Compound	Space group	System	Theory	Surface energy per unit area [J/m2]
ordered Rb₀.₅K₂.₅P (11-20)	P3m1	8.5 Å film	HSE	0.25